Simulation summary

crystal	space group	case	theory	remark	result
KBaP	F-43m	-	DFT (PBEsol)	-	lowest zone-centre optic mode frequency (negative when imaginary) 116.5 cm⁻¹; double refraction (ne − no) 0.000
PdSnIn2	Cmmm	-	PET-OMat-S (machine-learned potential)	-	E_form -0.13 eV/atom
C2H4AgN5O5	Cc	p-type transport	HSE06 + SOC	The holes are so heavy that they may hop rather than move in bands, which the calculation assumes	(S²σ/τ)_max at room temperature 3.7 ×10¹⁰ W/(m K² s); (S²σ/τ)_max at T = 600 K 4.0 ×10¹⁰ W/(m K² s); (S²σ/τ)_max at T = 900 K 3.7 ×10¹⁰ W/(m K² s)
scheelite-type ScVO4	-	vanadium antisite on the scandium site	r2SCAN with HSE06 band edges	-	emission FWHM at room temperature for hole capture in charge state 0 0.52 eV
Ni5Mn2Sb	I4/mmm	-	MACE-MPA-0 (machine-learned potential)	-	bulk modulus K 136 GPa
Y4HfN5	I4/m	(310) surface	r2SCAN+rVV10	-	specific surface energy 1.46 J/m2
ScWMo	Imma	-	DFT (r2SCAN)	-	ε″ (interband, 0.5 eV) 93; ε″ (interband, 0.75 eV) 67; ε″ (interband, 1 eV) 34; ε″ (interband, 1.25 eV) 26; ε″ (interband, 1.5 eV) 26; ε″ (interband, 2 eV) 36
LiMn3CrO8	R3m	-	r2SCAN+U shifted to the HSE06 gap	-	theoretical energy difference ΔE (absorption onset minus band gap) 0.03 eV; photon energy at which the direct absorption coefficient reaches 10 μm⁻¹ 3.04 eV; direct-transition absorption coefficient α(589 nm) 0.00 per μm; ideal solar cell efficiency η (thickness L = 0.5 μm, direct absorption) 10.2 %
NaLiY2Te4	P2/m	-	r2SCAN+rVV10	-	splitting of the top two valence bands 0.00 eV
half-Heusler ZrPdPb	F-43m	at 600 K	DFT (r2SCAN)	-	wavenumber below which modes carry 50% of the heat in a polycrystal with 100 nm grains 61 cm⁻¹; wavenumber below which modes carry 90% of the heat in a polycrystal with 100 nm grains 133 cm⁻¹
Ca2MgPtO6	P21/c	-	hybrid DFT (HSE06)	-	theoretical band gap 0.11 eV
C10H10Br4I2N2O2U	P-1	-	r2SCAN+rVV10	-	energy above the convex hull 202 meV atom⁻¹; E_coh 4.66 eV/atom; mass density 3.37 g/cm³; E_form (SOC) -0.449 eV/atom